Calculated properties

Ag2CuTaTe4 (P-42m)
functional: DFT-r2SCAN
formation energy: -0.30 eV/atom

Ca4BiSbS (Cmcm)
functional: r2SCAN+rVV10
mean Ca Bader volume: 15.8 Å3
mean Bi Bader volume: 63.3 Å3
mean Sb Bader volume: 62.1 Å3
mean S Bader volume: 28.6 Å3

EuSc₂Se₄ (Pnma)
functional: r2SCAN shifted to the HSE06 gap
static index of refraction (electronic only): 2.78
high-frequency dielectric constant: 7.75
refractive index at 589 nm: 2.86
optical birefringence (λ → ∞): 0.192
birefringence at 589 nm: 0.343
direct optical absorption onset E_onset at 1 μm⁻¹: 1.48 eV

RuSeTe (P2₁3)
functional: an optimally tuned hybrid (PBE-based)
short-range HFX fraction α_SR (tuned): 4.9 %
spread of the Wannier function used for tuning: 2.15 Å²

BLa₂Ru₂Si₂ (C2/m)
functional: DFT-r2SCAN
real dielectric function ε_1(633 nm): 9.5
imaginary dielectric function ε_2(633 nm): 14

Pb₃SnTe₄ (Pm3̄m)
functional: DFT-HSE06
calculated band gap: 0.36 eV

Cu₂SSe₃SnZn (P1), fluorine incorporated on the selenium sublattice (F_Se), site 1a at 0.16 0.64 0.78
functional: DFT-HSE06
(-1/+1) charge transition level above the VBM: 0.66 eV
(-1/+1) charge transition level below the CBM: 0.25 eV

AlIr₄Ti₅ (P4/mmm)
functional: PET-OMat-S (machine-learned potential)
lowest zone-centre optic mode frequency (negative when imaginary): 54.68 1/cm

AlO₄TiTl (Imm2)
functional: DFT-r2SCAN
mean Tl Bader volume: 33.4 Å3
mean Al Bader volume: 3.6 Å3
mean Ti Bader volume: 8.4 Å3
mean O Bader volume: 18.4 Å3

Co₉LaSc₂ (R3̄m)
functional: DFT-r2SCAN
La 5d partial density of states at the Fermi level per eV per La atom: 0.47
La 4f partial density of states at the Fermi level per eV per La atom: 0.13
Sc 3d partial density of states at the Fermi level per eV per Sc atom: 0.43
Co 3d partial density of states at the Fermi level per eV per Co atom: 1.01

HfO2 (Pca21), Sr on Hf's site next to a vacancy of O
functional: DFT-HSE06
remark: the host may rearrange around Sr_Hf–v_O(+2)
binding energy of the complex for Sr_Hf× + V_O•• → (Sr_Hf–V_O)•• (isolated defects minus complex): 0.93 eV

In2F3 (P-1)
functional: DFT-r2SCAN
calculated minimum direct band gap: 1.11 eV

AlCsF₄H₄O₂ (C2/c), neutral hydrogen vacancy (V_H) (site 2 of 2), 24-atom cell, from the pure elements
functional: DFT-r2SCAN
ΔE_f: 3.47 eV

AgBaGaSn₂ (I4̄m2)
functional: DFT-r2SCAN
zz component of the Ba electric-field-gradient tensor in its principal axis system: 2.40 ×10²¹ V/m²
Ba-site field-gradient asymmetry parameter: 0.00
Ba NQCC (absolute value): 13.7 MHz
frequency of the uppermost Ba NQR line: 6.85 MHz
zz component of the Ag electric-field-gradient tensor in its principal axis system: -3.68 ×10²¹ V/m²
Ag-site field-gradient asymmetry parameter: 0.00

I4̄ ZnIn₂Te₄ (100) with a F4̄3m CdSe (100) overlayer
functional: r2SCAN+rVV10 with HSE06 band edges
valence band offset (CdSe relative to ZnIn₂Te₄): -0.754 eV
conduction band offset (CdSe relative to ZnIn₂Te₄): -0.810 eV

C₅H₉N₂O₈Tm (C222₁)
functional: r2SCAN+rVV10
bulk-to-shear modulus ratio: 3.10
compressional wave velocity: 5.16 km s⁻¹
transverse sound velocity: 2.45 km s⁻¹
average acoustic velocity: 2.76 km s⁻¹
T_D: 382 K
lower limit of lattice thermal conductivity: 1.2 W/(m K)

Hf₂MgZn₂ (P4/mbm)
functional: DFT-r2SCAN
ħω_p: 2.95 eV
root-mean-square Fermi velocity: 2.98 ×10⁵ m/s
electrical resistivity times electron MFP: 18.9 ×10⁻¹⁶ Ω m²
smallest intraband plasma frequency: 2.85 eV
ω_p,max: 3.12 eV
ρλ along the most favorable axis: 18.9 ×10⁻¹⁶ Ω m²

AuCa₂Cu (P2₁/m)
functional: DFT-r2SCAN
interband imaginary permittivity ε″ at 3 eV: 5.5
interband imaginary permittivity ε″ at 5 eV: 3.3

AgPSr (P6₃/mmc)
functional: DFT-r2SCAN
pressure coefficient of the highest-frequency mode: 8.3 cm-1/GPa
Grüneisen constant of the highest-frequency vibration: 2.03
γ_min for phonon modes with ω ≥ 50 cm-1: -0.4
B_0: 59 GPa

S₄SnW (Cm)
functional: DFT (LDA)
mean atomic volume: 19.4 Å³ per atom

IrNi₂PtTi₂Tl₂ (P4̄m2)
functional: SOGGA
density of states within about 0.2 eV of the Fermi energy: 0.896 states/eV per atom

Mo₂V₃ (R3̄m), at 6 GPa
functional: DFT-HSE06
remark: without LO-TO splitting
highest optical phonon frequency at Γ: 295 1/cm

Ibam SiS2(100) on R-3c RhF3(01-12)
functional: r2SCAN+rVV10
separation work: 0.573 J/m^2
closest atomic contact across the interface: 2.39 Å
dipole potential step across the interface: -1.73 eV

Al₄W₅ (I4/mmm)
functional: MACE-MPA-0 (machine-learned potential)
lowest zone-centre optic mode frequency (negative when imaginary): 40.61 1/cm